Computed values

Within RPA@r²SCAN, AlInN4SiZn (No. 82) is found to have an enthalpy of mixing ΔH_mix from the I-42m end members ZnAl2SiN4 and ZnIn2SiN4 of -2.698 meV/atom.